Crystal, Space group, System, Method, Remark, Result
aluminum(III) oxide (Al2O3), -, "migration of the N interstitial, θ-phase, q=-3", RPA+ on r2SCAN's orbitals, this method missed its lab check, migration barrier along [0 1 0] 1.47 eV
carborundum (SiC), -, "migration of the F interstitial, 4H, q=+1", DFT-r2SCAN, this method missed its lab check, migration barrier in the (0 0 1) plane 1.65 eV
zinc monoxide (ZnO), P6_3mc, "migration of the Mn interstitial, wurtzite, q=+2, unpaired electrons: 5", DFT-r2SCAN, -, 3D migration barrier 0.56 eV
ordered Si0.5Ge0.5, -, "migration of the N interstitial, ordered zinc-blende, q=-1", RPA+ on HSE06's orbitals, The program warned of gap_may_close, 3D migration barrier 1.14 eV
BAs, F-43m, "Ta migration by the interstitial mechanism, zinc-blende, charge 0, unpaired electrons: 1", DFT-r2SCAN, -, 3D migration barrier 3.16 eV
elemental silicon (Si), Fd-3m, "migration of the Ta interstitial, diamond-cubic, q=0, unpaired electrons: 1", DFT-HSE06, "If the spin changes on the way, to 3 unpaired electrons, the barrier in r2SCAN could be as low as 2.43 eV; If the spin changes on the way, to 3 unpaired electrons, the barrier in HSE06 could be as low as 2.36 eV", 3D migration barrier 2.59 eV
germanium(IV) oxide (GeO2), P3_121, "migration of the Sb interstitial, α-quartz, q=+3", DFT-r2SCAN, -, migration barrier along [0 0 1] 0.92 eV; upper bound to the energy barrier for migration in three dimensions 1.00 eV
BT2 (BaTi2O5), C2, "V_Ba migration, ion charge: 2, path: the easiest", r2SCAN on a learned potential's paths, -, migration energy barrier 2.85 eV